Compound, Space group, Functional, Remark, Result
Li₂BeF₄, R3̄, DFT (r2SCAN), -, energy offset between the first and second valence bands 0.00 eV
CdHgSb₂As₂, Pm, DFT (PBEsol), -, mass density 7.922 g/cc; avg. NN distance rNN 2.804 Å; average distance between Hg and its 6 nearest neighbours 3.041 Å; average distance between Cd and its 6 nearest neighbours 3.026 Å
Zn₈SeTe₇, P3m1, DD-r2SCANH, -, theoretical electronic band gap 1.91 eV
crystalline Os3Au on amorphous ZrO2 with 4.5 O/nm² between them, -, r2SCAN with HSE06 band edges, a learned potential made the glass; doubtful, Schottky barrier height for holes 2.659 eV